Calculations on As vacancy in Al2SbAs (I-42d) with HSE06 hybrid DFT (remark: further charges may be stable) yield a (1-/1+) thermodynamic transition level above the valence band edge of 0.84 eV and a (1-/1+) thermodynamic transition level below the conduction band edge of 0.99 eV.
With r2SCAN meta-GGA, we obtain for an interstitial fluorine atom (F_i) in amorphous O-Hf (33.3 at.% Hf, balance O) (mean over sites) (remark: the same calculation in HSE06 failed its lab check; a learned potential made the glass) a (1-/0) thermodynamic transition level above the valence band edge of 0.28 eV.
With r2SCAN with HSE06 band edges, we obtain for a sulfur substitutional on chlorine (S_Cl) in BaNO3Cl (Pnma) a (2+/3+) thermodynamic transition level above the valence band edge of 0.47 eV, a (2+/3+) thermodynamic transition level below the conduction band edge of 4.43 eV, a (1+/2+) thermodynamic transition level above the valence band edge of 0.94 eV, a (1+/2+) thermodynamic transition level below the conduction band edge of 3.96 eV, a (0/1+) thermodynamic transition level above the valence band edge of 2.40 eV and a (0/1+) thermodynamic transition level below the conduction band edge of 2.50 eV.
Calculations on the gallium-magnesium pair (Ga_As–Mg_Ga) in zinc-blende GaAs (F-43m) with r2SCAN meta-GGA yield a (0/3+) thermodynamic transition level above the valence band edge of -0.25 eV, a (1-/0) thermodynamic transition level above the valence band edge of 0.14 eV and a (2-/1-) thermodynamic transition level above the valence band edge of 1.00 eV.
Calculations on a silicon substitutional on phosphorus (Si_P) in MgP2 (P4_32_12) (site 8b at 0.2 0.72 0.44) with r2SCAN with HSE06 band edges yield a (0/1+) thermodynamic transition level above the valence band edge of 0.41 eV, a (0/1+) thermodynamic transition level below the conduction band edge of 1.74 eV, a (1-/0) thermodynamic transition level above the valence band edge of 1.19 eV and a (1-/0) thermodynamic transition level below the conduction band edge of 0.97 eV.
With HSE06 hybrid DFT, we obtain for a phosphorus substitutional on silicon (P_Si) in ThCa2Si8O20 (I422) a (1-/1+) thermodynamic transition level above the valence band edge of 5.14 eV and a (1-/1+) thermodynamic transition level below the conduction band edge of 1.65 eV.
With DD-RSH-CAM, we obtain for a nickel substitutional on molybdenum (Ni_Mo) in ε-MoO3 (remark: further charges may be stable) a (0/1+) thermodynamic transition level above the valence band edge of 0.97 eV, a (0/1+) thermodynamic transition level below the conduction band edge of 3.70 eV, a (1-/0) thermodynamic transition level above the valence band edge of 2.24 eV, a (1-/0) thermodynamic transition level below the conduction band edge of 2.43 eV, a (3-/1-) thermodynamic transition level above the valence band edge of 4.12 eV and a (3-/1-) thermodynamic transition level below the conduction band edge of 0.55 eV.
Calculations on a fluorine substitutional on oxygen (F_O) in tetragonal NbYO4 with r2SCAN with HSE06 band edges yield a (0/1+) thermodynamic transition level above the valence band edge of 4.12 eV.